MnHfF₆ [R-3] was studied in HSE06+BSE, where its binding energy of the lowest direct exciton equals 2.210 eV and its refractive index at 589 nm with excitons equals 1.435.
SiS₂ [P-3m1] (using the SiSe₂ cell parameters) was studied in HSE06+BSE, where its binding energy of the lowest direct exciton equals 0.395 eV.
CaLa₂O₄ [Fd-3m] was studied in HSE06+BSE (remark: doubtful), where its binding energy of the lowest direct exciton equals 0.586 eV and its refractive index at 589 nm with excitons equals 2.004.
alpha-KrF₂ was studied in HSE06+BSE, where its binding energy of the lowest direct exciton equals 4.547 eV and its energy of the lowest bright exciton equals 4.547 eV.
Within HSE06+BSE, SiCl3 [R-3] (at 2 GPa) is found to have a binding energy of the lowest direct exciton of 1.556 eV, an energy of the lowest bright exciton of 4.859 eV and a refractive index at 589 nm with excitons of 1.853.
CaB₂O₄ [I4/m] was studied in HSE06+BSE, where its binding energy of the lowest direct exciton equals 0.968 eV, its energy of the lowest bright exciton equals 6.348 eV and its refractive index at 589 nm with excitons equals 1.729.
Lu₂C₂N₄O [C2/c] was studied in HSE06+BSE (remark: doubtful), where its binding energy of the lowest direct exciton equals 0.605 eV and its refractive index at 589 nm with excitons equals 2.242.
Within HSE06+BSE, Ba2TiSnO6 [Fm-3m] is found to have a binding energy of the lowest direct exciton of 0.987 eV and a refractive index at 589 nm with excitons of 2.263.
BN [Fmm2] (P = 2 GPa) was studied in G0W0+BSE, where its binding energy of the lowest direct exciton equals 0.689 eV, its energy of the lowest bright exciton equals 5.848 eV and its refractive index at 589 nm with excitons equals 2.132. Experimentally, BN (hexagonal, P63/mmc) at ambient pressure has an exciton binding energy of 130 meV. Experimentally, BN (zincblende, F-43m) at ambient pressure has a refractive index of 2.117 (nominally at 540-590 nm).
YTaO₄ [Cmc2₁] (ε_[001] = -3%, uniaxial) was studied in HSE06+BSE, where its binding energy of the lowest direct exciton equals 0.556 eV, its energy of the lowest bright exciton equals 4.768 eV and its refractive index at 589 nm with excitons equals 2.222.
cubic double perovskite Sr₂AlNbO₆ (ε_[111] = +1.2%, uniaxial) was studied in HSE06+BSE, where its binding energy of the lowest direct exciton equals 0.730 eV and its refractive index at 589 nm with excitons equals 2.187.
Within HSE06+BSE, Cs₂RbAsF₆ [Fm-3m] (+1.6% [110] uniaxial strain, lateral dimensions fixed) is found to have a binding energy of the lowest direct exciton of 1.468 eV, an energy of the lowest bright exciton of 4.319 eV and a refractive index at 589 nm with excitons of 1.661.
Within G0W0+BSE, CdTiWO6 [P312] is found to have a binding energy of the lowest direct exciton of 0.486 eV and a refractive index at 589 nm with excitons of 2.387.
KScO2 [P4/nmm] was studied in HSE06+BSE, where its binding energy of the lowest direct exciton equals 1.213 eV, its energy of the lowest bright exciton equals 3.933 eV and its refractive index at 589 nm with excitons equals 1.880.
Within HSE06+BSE, BaLa₂ZnO₅ [I4/mcm] (remark: doubtful) is found to have a binding energy of the lowest direct exciton of 0.463 eV and a refractive index at 589 nm with excitons of 2.150.
K₂GeCl₆ [I4/m] was studied in HSE06+BSE, where its binding energy of the lowest direct exciton equals 1.352 eV.
Within HSE06+BSE, NaSnAlF₆ [P1] is found to have a binding energy of the lowest direct exciton of 1.422 eV, an energy of the lowest bright exciton of 4.411 eV and a refractive index at 589 nm with excitons of 1.740.
Within HSE06+BSE, CsNO₃ [Pmmn] (biaxially strained by +2% in the (100) plane, cell otherwise fixed) is found to have a binding energy of the lowest direct exciton of 4.208 eV.
LaAlF₆ [Fm-3m] was studied in HSE06+BSE (remark: doubtful), where its binding energy of the lowest direct exciton equals 2.875 eV, its energy of the lowest bright exciton equals 6.591 eV and its refractive index at 589 nm with excitons equals 1.418.
Within HSE06+BSE, MgSrO₄ [C2/m] (P = 12 GPa) is found to have a binding energy of the lowest direct exciton of 2.187 eV.
Within HSE06+BSE, CsNaTiO₃ [Cmcm] is found to have a binding energy of the lowest direct exciton of 1.425 eV, an energy of the lowest bright exciton of 3.864 eV and a refractive index at 589 nm with excitons of 1.977.